First-principles data

Crystal, Symmetry, Theory, Result
CsK(BF4)2, R-3m, r2SCAN + spin-orbit coupling, spin-orbit-induced spin splitting in the valence band 0.00 meV; valence-band spin-splitting strength αv 0.00 eV Å; conduction band spin-splitting energy 0.00 meV; k-linear conduction-band spin-splitting coefficient 0.00 eV Å
Fr2PdP2, Cmcm, r2SCAN + spin-orbit coupling, spin-orbit-induced spin splitting in the valence band 0.00 meV; valence-band spin-splitting strength αv 0.00 eV Å; conduction band spin-splitting energy 0.00 meV; k-linear conduction-band spin-splitting coefficient 0.00 eV Å
NaLa2(CO3)3F, P-6m2, r2SCAN + spin-orbit coupling, spin-orbit-induced spin splitting in the valence band 0.00 meV; conduction band spin-splitting energy 0.00 meV
Y4C7, P21/c, r2SCAN + spin-orbit coupling, spin-orbit-induced spin splitting in the valence band 0.00 meV; valence-band spin-splitting strength αv 0.00 eV Å; conduction band spin-splitting energy 0.00 meV; k-linear conduction-band spin-splitting coefficient 0.00 eV Å